Simulation summary

| formula | space group | functional | remark | cell volume V (hexagonal axes) [Å³] | number of formula units Z |
|---|---|---|---|---|---|
| rhombohedral Cu$_{6}$Pb | R-3m | GFN1-xTB (tight binding) | doubtful: it relaxed to a cell whose proportions differ from the given one's by over 8% | 333.3 | 3 |